First-principles data

Nb3In2C2 (P-3m1), (0001) surface by the study of adsorption in HSE06+D4 (starting from r2SCAN's structures) => adsorption energy of CO by HSE06+D4 -0.27 eV